crystal & symmetry & theory & Frohlich binding (hole) [meV] & Frohlich binding (electron) [meV] \\
\hline
cubic ZnMg$_3$Se$_4$ & P-43m & DFT-r2SCAN & 60 & 25 \\
monoclinic GaAlO3 & C2/m & DFT-r2SCAN & 426 & 126 \\
cubic AlGa$_7$P$_8$ & F-43m & DFT-r2SCAN & 12 & 10 \\
MgTe & F-43m & DFT-r2SCAN & 44 & 19 \\
KMgBr2Cl & P21/m & DFT-r2SCAN & 268 & 78 \\